Computed values

mBEEF gives Mg2Y3Ga (space group P-3m1) a cell volume V of 155.5 Å³ and a number of formula units Z of 1. DFT (r2SCAN) gives HfTi2C3 (space group P-3m1) a unit cell volume of 65.64 Å³ and a number of atoms in the cell of 6. DFT (r2SCAN) gives NaGa3O5 (space group C2/m) a conventional cell volume (36 atoms) of 378.0 Å³. SevenNet-l3i5 (machine-learned potential) predicts that Sn7C7Si2 (space group P3m1) (remark: doubtful: it relaxed to a cell whose proportions differ from the given one's by over 8%) has a unit-cell volume (Z = 1) of 282.6 Å³. DFT (LDA) gives TaMo3N4 (space group P2/m) a volume of the unit cell (Z = 1) of 78.79 Å³. DFT-PBEsol predicts that ZrTaC2 (space group Pmmn) has a unit cell volume (8 atoms) of 93.92 Å³. revPBE gives LaAu2Ge2 (space group I4/mmm) a unit cell volume of 218.5 Å³ and a number of atoms in the cell of 10. DFT-PBE predicts that IrNiSi4 (space group R-3m) has a volume of the unit cell (hexagonal axes, Z = 3) of 260.8 Å³ and a volume per atom of 14.49 Å³. r2SCAN+U predicts that FeAs2O7 (space group C2) has a cell volume of 244.6 Å³, a number of atoms in the cell of 20 and a volume per atom of 12.23 Å³. r2SCAN+rVV10 gives Ba2SiSe4 (space group Pnma) a volume of the unit cell (Z = 4) of 827.4 Å³ and a volume per atom of 29.55 Å³. DFT (r2SCAN) predicts that Nb5Ru4B (space group Pm) has a cell volume of 596.4 Å³ and a number of atoms in the cell of 40. DFT (r2SCAN) predicts that Sc3WO7 (space group C2221) has a conventional cell volume of 501.2 Å³ and a number of formula units Z of 4. HSE12s gives FeGa2Al6 (space group P-62m) (remark: doubtful: it relaxed to a cell whose proportions differ from the given one's by over 8%) a conventional cell volume (9 atoms) of 145.1 Å³ and a volume per atom of 16.12 Å³. DFT (r2SCAN) predicts that CoS2 (space group P63/mmc) has a conventional cell volume of 92.88 Å³, a number of atoms in the cell of 6 and a volume per atom of 15.48 Å³. DFT (r2SCAN) gives MnBPb (space group P21/m) a cell volume (Z = 2) of 107.6 Å³. DFT (r2SCAN) gives Ba8Rh3Ag2 (space group C2/m) a cell volume V (Z = 2) of 1088 Å³. DFT (r2SCAN) gives SrAlO(BO3) (space group Pccn) a volume of the conventional unit cell (Z = 8) of 795.2 Å³. DFT (r2SCAN) predicts that Ti4ZrMo3C4 (space group R3m) has a cell volume V (hexagonal axes, Z = 3) of 477.9 Å³ and a volume per atom of 13.27 Å³. DFT (r2SCAN) predicts that CsUO3 (space group Pm-3m) has a unit-cell volume of 84.40 Å³ and a number of atoms in the cell of 5. DFT-PBEsol gives CdCu3O4 (space group Pm) a cell volume V of 94.34 Å³ and a number of atoms in the cell of 8. DFT-PBEsol predicts that Au2Al3Pb (space group P-3m1) has a conventional cell volume of 247.1 Å³ and a number of formula units Z of 2. DFT (r2SCAN) predicts that Sc3OsC4 (space group C2/m) has a unit cell volume of 369.6 Å³ and a number of formula units Z of 4. r2SCAN+rVV10 gives Ca3(PO4)2 (space group R-3m) a unit-cell volume (hexagonal axes) of 438.8 Å³ and a number of atoms in the cell of 39. r2SCAN+rVV10 predicts that YAsO3 (space group P21/c) has a volume of the conventional unit cell of 253.0 Å³, a number of formula units Z of 4 and a volume per atom of 12.65 Å³. DFT-PBEsol gives Sr2AuHg3 (space group Imm2) a unit-cell volume of 322.2 Å³ and a number of formula units Z of 2. DFT-PBEsol predicts that FeCo3PtNi3 (space group P-4m2) has a unit cell volume (8 atoms) of 89.22 Å³. DFT-PBE gives In2AlAs2Sb (space group Imm2) a cell volume of 353.7 Å³, a number of atoms in the cell of 12 and a volume per atom of 29.48 Å³. DFT-PBEsol gives AgCuIn2 (space group P3m1) a unit cell volume (Z = 1) of 76.79 Å³. DFT (r2SCAN) predicts that Rb2SbF5 (space group Cmcm) has a cell volume of 596.7 Å³ and a number of atoms in the cell of 32. DFT-PBEsol predicts that Ge3Si5 (space group Amm2) has a cell volume of 334.9 Å³ and a number of formula units Z of 2. DFT (r2SCAN) gives LaRe2Si2 (space group Imma) a cell volume V of 370.8 Å³ and a number of formula units Z of 4. hybrid DFT (HSE06) gives Mo2RuTe4 (space group P-1) a volume of the conventional unit cell (Z = 2) of 356.1 Å³.